Q: What does r²SCAN+rVV10 give for tetragonal CdZnTe₂(100) [zincblende (110)] on top of cubic CdTe(110) (remark: not checked against measurements)?
A: The valence band step from CdTe to CdZnTe₂ is 0.09 eV and the conduction band step from CdTe to CdZnTe₂ is 0.28 eV.

Task: estimate the r²SCAN+rVV10 with dielectric-dependent hybrid r²SCAN band edges result for cubic CuI(110) on top of tetragonal InGaAs₂(100) [zincblende (110)], coincidence cell 3 (remark: this method missed its lab check).
Answer: valence band step from InGaAs₂ to CuI 0.19 eV and conduction band step from InGaAs₂ to CuI 2.54 eV